Computed values

formula  space group  method  energy of formation [eV per atom]  measured
Ca4CdPb2  R-3m, No. 166  r2SCAN  -0.6  -
Ca2BeN2  I4/mmm  r2SCAN  -1.1  -
NaScTe2  P-3m1  PET-OMAD-S (machine-learned potential)  -1.2  -
In4AlN2P3  R3m, No. 160  r2SCAN+SOC  -0.2  -
B2 TiNi  Pm-3m, No. 221  LDA  -0.4  formation enthalpy = -67 kJ/mol, or -0.347 eV/atom (B2)
Nb2Ag  Fmmm, No. 69  r2SCAN  0.1  -